Calculated properties

Task: estimate the DFT-PBE result for Ga3P2Bi (I-4m2, No. 119).
Answer: unit cell volume (12 atoms) 294.7 Å³